First-principles data

1. tetragonal MgZrRuRh (P-42m, tetragonal): GGA-PBEsol cell volume 252.6 Å³, number of formula units Z 4, volume per atom 15.79 Å³
2. tetragonal K2NiI6 (P4/mnc, tetragonal): r2SCAN+rVV10 cell volume (18 atoms) 641.9 Å³
3. orthorhombic Ti3TaNb2W3Al3 (Imm2, orthorhombic): r²SCAN cell volume 393.4 Å³, number of atoms in the cell 24
4. NbCu (P63/mmc): GGA-PBEsol cell volume (Z = 2) 64.05 Å³
5. tetragonal Hg2Cd2O3S (P4/mmm, tetragonal): GGA-PBE cell volume (8 atoms) 126.3 Å³, volume per atom 15.79 Å³
6. trigonal ReMoS3Te (P3m1, trigonal): r2SCAN+D3(BJ) cell volume (6 atoms) 114.8 Å³
7. orthorhombic Nb2O5 (Pmmn, orthorhombic): rVV10 cell volume 201.8 Å³, number of atoms in the cell 14, volume per atom 14.42 Å³
8. cubic Cu2As (Fm-3m, cubic): MS1 cell volume (Z = 4) 177.6 Å³, volume per atom 14.80 Å³
9. orthorhombic Sr6P3F (Cmc21, orthorhombic): r2SCAN+rVV10 cell volume 1246 Å³, number of atoms in the cell 40
10. tetragonal HgMnS2 (P-4m2, tetragonal): r²SCAN cell volume (4 atoms) 94.20 Å³
11. cubic ScCu4Sn (F-43m, cubic): r²SCAN cell volume 349.0 Å³, number of atoms in the cell 24
12. cubic K3CoF6 (Fm-3m, cubic): PBE+U cell volume (40 atoms) 665.2 Å³, volume per atom 16.63 Å³
13. tetragonal CsAlTe2 (I4/mcm, tetragonal): r2SCAN+rVV10 cell volume 586.9 Å³, number of atoms in the cell 16
14. Au3Pd (Fmmm): optPBE-vdW cell volume (16 atoms) 280.1 Å³, volume per atom 17.50 Å³
15. monoclinic LaY5Bi6 (C2/m, monoclinic): r²SCAN cell volume 779.9 Å³, number of formula units Z 2
16. orthorhombic InS (Pnnm, orthorhombic): GGA-PBEsol (remark: doubtful: it relaxed to a cell whose proportions differ from the given one's by over 8%) cell volume 183.2 Å³, number of atoms in the cell 8, volume per atom 22.90 Å³
17. tetragonal SrY2Sc2O7 (I4/mmm, tetragonal): r²SCAN cell volume 324.0 Å³, number of formula units Z 2
18. trigonal MgCd3Te4 (P3m1, trigonal): MACE-MPA-0 (machine-learned potential) cell volume 290.8 Å³, number of formula units Z 1, volume per atom 36.34 Å³
19. rock salt CdS (Fm-3m, cubic): HSE cell volume (Z = 4) 162.7 Å³
20. Cs3Li3As2 (R-3m): r²SCAN cell volume (hexagonal axes) 819.5 Å³, number of formula units Z 3
21. BaMn2S3 (Cmcm): r²SCAN cell volume 569.5 Å³, number of formula units Z 4, volume per atom 23.73 Å³
22. tetragonal AuInSn2 (P4/mmm, tetragonal): vdW-DF2 cell volume (Z = 1) 119.5 Å³
23. tetragonal Zr3Fe2Ir (P4/mmm, tetragonal): r²SCAN cell volume (Z = 1) 101.5 Å³, volume per atom 16.92 Å³
24. rhombohedral V2CoIrSi8 (R3m, rhombohedral): PET-OMat-S (machine-learned potential) cell volume (hexagonal axes) 526.1 Å³, number of atoms in the cell 36
25. trigonal Au3Ag4Cu2In3 (P3m1, trigonal): r²SCAN cell volume 215.2 Å³, number of formula units Z 1, volume per atom 17.93 Å³
26. trigonal Ga2Al4PAs5 (P3m1, trigonal): MACE-MPA-0 (machine-learned potential) cell volume 277.2 Å³, number of formula units Z 1, volume per atom 23.10 Å³
27. tetragonal FeRuZnSi (I-4m2, tetragonal): r²SCAN cell volume (8 atoms) 99.60 Å³
28. orthorhombic Ge2(SH)2S3 (Fdd2, orthorhombic): r2SCAN+rVV10 cell volume 1644 Å³, number of formula units Z 8
29. tetragonal W5Be4B4 (I4/mmm, tetragonal): r²SCAN cell volume (Z = 2) 259.5 Å³
30. rhombohedral PbSnO3 (R3c, rhombohedral): GGA-PBEsol cell volume (hexagonal axes, Z = 6) 409.3 Å³, volume per atom 13.64 Å³
31. tetragonal Bi2RuO6 (P42/mnm, tetragonal): r²SCAN cell volume 249.1 Å³, number of formula units Z 2
32. akimotoite (MgSiO3) (R-3, rhombohedral): BLYP cell volume (hexagonal axes) 276.4 Å³, number of formula units Z 6